Calculated properties

## TlSn2Br5 in I4/mcm, (101) surface, ending in half a plane of Br over Br and Sn
r²SCAN+rVV10 results
calculated surface bandgap Eg: 2.51 eV

## cinnabar-type HgO, (10-10) surface, top layer O, then Hg
r²SCAN+rVV10 results
calculated surface bandgap Eg: 1.34 eV

## SrMnF6 in R-3m, (10-10) surface, top layer F, then 2 F and SrMn
r²SCAN+U results
calculated surface bandgap Eg: 3.17 eV

## La10S19 in P42/n, (100) surface, ending in S over La2S2
DFT (r2SCAN) results
calculated surface bandgap Eg: 0.98 eV

## Sr2Ga2S5 in Pbca, (001) surface, top layer half a plane of Sr, then half a plane of Sr and S
DFT (r2SCAN) results
calculated surface bandgap Eg: 2.97 eV

## monoclinic Li3TiF6, (010) surface, top layer 3 Li, then Li6F12
r²SCAN+U results
calculated surface bandgap Eg: 1.79 eV

## CsTbSiS4 in P212121, (001) surface, top layer Cs, then S
r²SCAN+rVV10 results
remark: 4f levels left out
calculated surface bandgap Eg: 3.23 eV

## SrTi(PO4)2 in C2/m, (101) surface, top layer 2 O, then 2 O and P
DFT (r2SCAN) results
calculated surface bandgap Eg: 2.44 eV

## ScAsO4 in Cmcm, (011) surface, top layer 4 O, then As
DFT (r2SCAN) results
calculated surface bandgap Eg: 3.62 eV

## Bi2O(SO4)2 in P-1, (010) surface, ending in O over half a plane of O, half a plane of O and Bi
DFT (r2SCAN) results
calculated surface bandgap Eg: 3.31 eV

## inverse trirutile V2WO6, (110) surface, top layer 3 O, then V4W2O6
r²SCAN+U results
calculated surface bandgap Eg: 0.56 eV

## LaTiSbO6 in P-31c, (10-10) surface, top layer half a plane of La2O4, then TiSb
DFT (r2SCAN) results
calculated surface bandgap Eg: 3.19 eV

## Ba4In6O13 in Iba2, (100) surface, top layer half a plane of O, then O
DFT (r2SCAN) results
calculated surface bandgap Eg: 0.88 eV

## Ba3SiO in Pnma, (100) surface, ending in 2 Ba over Si
r²SCAN+rVV10 results
remark: The ionisation energy lies outside the usual range, so it may be wrong
calculated surface bandgap Eg: 0.21 eV

## inverse spinel Zn2SnO4 in P4122, (001) surface, top layer half a plane of Zn, then ZnSnO4
DFT (r2SCAN) results
calculated surface bandgap Eg: 1.57 eV

## SnSb2Te4 in R-3m, (10-110) surface, top layer Te, then Sb
r²SCAN+rVV10 results
calculated surface bandgap Eg: 0.34 eV